Simulation summary

[r2SCAN+rVV10] monoclinic C16H12MnN8 [C2/c]: net magnetic moment μ = 0.00 μ_B/atom